Calculations on W (100) [Pm-3n]/cubic Cs2TeBr6 (100) with r2SCAN+rVV10 yield a smallest cross-interface atomic separation of 2.56 angstrom and a dipole potential step across the interface of 1.26 eV.

With rVV10, we obtain for an ultrathin sheet of 16H polytype of CdI2 [P63mc, No. 186] (3L) a cleavage energy E_cl of 0.3 J/m2.

With HSE06, we obtain for B2NP [P3m1, No. 156] ((10-10)-plane biaxial strain: +3%) a calculated band gap E_g of 1.0 eV.

Calculations on TaWAs2 [Imm2, No. 44] with LDA yield a S-wave velocity of the polycrystalline material of 2.889 km s⁻¹ and a θ_D^el of 379.2 K.

With revTPSS, we obtain for NaAgSiS3 [Cc, No. 9] a formation energy of -0.7 eV/atom.

Calculations on Ruddlesden-Popper Ba2ZrO4 with r²SCAN yield a percentage lattice strain Δa/a at 1% volume dilatation of 0.32 and a per cent change in c-axis length for a unit-cell volume change of 1 per cent of 0.36.

Calculations on SnZrI6 [R-3] with CAM-B3LYP yield a highest Gamma-point phonon wavenumber of the calculated cell of 159.3 cm⁻¹.

Calculations on C-type GaP3O9 [Cc, No. 9] with r²SCAN yield a DOS effective mass m_d* of the conduction band of 0.54 m_0, a CB effective density of states at 300 K of 9.9e+18 cm^-3, an E_CB2 − E_CB1 of 1.08 eV, a m_h* of 9.4 m_0, a hole density-of-states effective mass of 7.4 m_0 and a valence band effective density of states N_v at 300 K of 5.1e+20 cm^-3.

With r2SCAN+rVV10, we obtain for W2Se3Te [P3m1, No. 156] ((0001)-plane biaxial strain: +3%) a lattice constant a of 3.457 angstrom, a cell parameter along the c axis of 13.24 angstrom, a mass per unit volume of 8.875 g/cm3, an avg. NN distance r_NN of 2.588 angstrom, a shortest Te–X distance (X in the first shell) of 2.716 angstrom and a longest Te–neighbour distance in the first coordination sphere of 2.716 angstrom.

With HISS, we obtain for tetragonal scheelite BiVO4 ((110) biaxial strain, ε_∥ = +3%, ε_⊥ = 0) a calculated band gap E_g of 4.0 eV.

Calculations on NaIn2PaSe4 [P2/m] with r2SCAN+rVV10 yield an avg. Bader charge (Na) of 0.85 e, an avg. Bader charge (In) of 0.66 e, an avg. Bader charge (Pa) of 2.10 e and an avg. Bader charge (Se) of -1.06 e.

Calculations on Sc4PdPt3 [R-3m, No. 166] (constrained to the Sc4PdNi3 lattice) with PBEsol+DMFT yield a long-time d-shell moment in the paramagnet (maximum over sites) of 0.021 Bohr magnetons, a max. instantaneous d moment of 0.747 Bohr magnetons and a quasiparticle mass enhancement 1/Z of 1.002.

Calculations on La3Al2VO9 [C2/m] with r2SCAN+U yield an electron occupation of the 3d subshell per vanadium atom of 3.1, an occupied V 3d band center relative to the valence band maximum of -2.62 eV, an electron occupation of the 2p subshell per oxygen atom of 5.0 and an occupied O 2p band center relative to the valence band maximum of -4.27 eV.

Calculations on amorphous ZrCuNiAlTi alloy (atomic ratio Zr:Cu:Ni:Al:Ti = 52.5:17.9:14.6:10:5) with r²SCAN (remark: a learned potential made the glass) yield a dens. of 6.67 g/cm3.

Calculations on Zr5Ge3 on Ge (111) with r2SCAN with HSE06 band edges yield an electron barrier height of 0.45 eV and a hole barrier height of 0.20 eV.

Calculations on CrFe3PtNi [Pmm2] (at 2.5 GPa) with GAM (remark: doubtful) yield a net spin moment of 1.0 μB/atom.

Calculations on VPd12Al3 [P4/mmm, No. 123] with r²SCAN yield an electronic DOS at the Fermi energy of 0.67 per eV per atom.

With PBEsol, we obtain for Ir2CoGa [P4/mmm, No. 123] (remark: not the ground state) a lowest zone-center optical phonon frequency (negative if imaginary) of 16.12 cm⁻¹.

With HSE06, we obtain for Ba3CaSe4 [P4/mmm] (-3% uniaxial strain along [110]) a calculated band gap E_g of 2.7 eV.

Calculations on ZnCoTe3O8 [C2, No. 5] with r2SCAN+U yield a calculated smallest direct gap of 3.30 eV and a calculated SOC-corrected band gap of 3.29 eV.

Calculations on F-43m CdS(110) on Fm-3m RbF(100) with r2SCAN+rVV10 yield a work of separation (WoS) of 0.337 J/m2, a smallest cross-interface atomic separation of 2.26 angstrom and a dipole potential step across the interface of 2.17 eV.

Calculations on electrons trapped by the film itself in a-Y2O3 (site average) with HSE06 (remark: this method missed its lab check; a learned potential made the glass; often inside a band) yield an unrelaxed charge transition level from E_VBM, -1 → -2 in the -1 geometry of 5.74 eV and a vertical charge transition level below the CBM, charge -1 to -2 of -0.57 eV.

Calculations on Y2Pd4AuGe3 [P-4m2] with r²SCAN yield a formation energy of -0.7 eV/atom.

Calculations on the Nb(Ta) defect in Li4TaNb3O12 [R3, No. 146] with r2SCAN with HSE06 band edges (remark: further charges may be stable) yield a 0–0 transition energy for electron capture starting from charge state +3 of 4.03 eV, a Franck-Condon shift d_FC for capture of an electron by a center of charge +3 of 1.32 eV, an avg. phonon energy (e⁻ capture at q = +3) of 79 meV, a lower limit on the Huang–Rhys factor for electron capture by a center of charge +3 of 16.7, a classical barrier for nonradiative electron capture in the +3 charge state of 1.38 eV and a PL band maximum ħω_max for radiative capture of a CBM electron in charge state +3 of 2.70 eV.

Calculations on Sn3SbAs2 [Fmm2] with r2SCAN+rVV10 yield an imaginary part of the dielectric constant due to interband transitions at 3 eV of 18 and an imaginary part of the dielectric constant due to interband transitions at 5 eV of 7.1.

Calculations on BeP2S6 [I-42d, No. 122] with TASK yield a calculated direct–fundamental bandgap difference (TASK) of 0.01 eV.

With r²SCAN, we obtain for Hf3Zr3AuSb2 [P-62m, No. 189] a density of states at the Fermi level with spin-orbit coupling of 0.54 per eV per atom.

Calculations on Hg3OCl2 [P-1, No. 2] with r2SCAN+rVV10 yield an oxygen electric field gradient (V_zz) of 10.1 ×10²¹ V/m², an asymmetry parameter of the electric field gradient at O of 0.87, a magnitude of e²qQ/h at the O site of 6.25 MHz and a maximum oxygen nuclear quadrupole resonance (NQR) frequency of 1.69 MHz.

With r²SCAN, we obtain for Sc2CoGe2 (001) [C2/m, No. 12] a workfunction of 3.8 eV.

Calculations on Cu2GaAlS4 [I-42m, No. 121] with r²SCAN yield a volume per atom of 18 Å^3/atom.

With rMS-RPBEl, we obtain for the Vac(Nb)⁰ defect (site 3 of 3) in Nb10Si6C [P-31m, No. 162] (34 atoms per supercell) a density of states N(E) averaged over approximately E_F ± 0.4 eV of 0.458 states/eV per atom.

With r²SCAN, we obtain for V4CoAuC2 [P-6m2, No. 187] a volume per atom of 12 Å^3/atom.